First-principles data

1. NbRhGe [F-43m, no. 216], carbon dopant on a germanium site (CGe), in the growth that favours it most: r2SCAN with HSE06 band edges (remark: further charges may be stable) defect formation enthalpy with the Fermi energy at midgap 4.51 eV
2. magnesium telluride [F-43m, no. 216], praseodymium dopant on a magnesium site (PrMg), in the growth that favours it most: r2SCAN+rVV10 with HSE06 band edges (remark: further charges may be stable) defect formation enthalpy with the Fermi energy at midgap 1.02 eV